Computed values

Compound & Symmetry & Method & Interband ε_2 at 3 eV & Interband ε_2 at 5 eV \\
\hline
PdRh₂B₂ & Cc, monoclinic & r2SCAN meta-GGA & 13 & 11 \\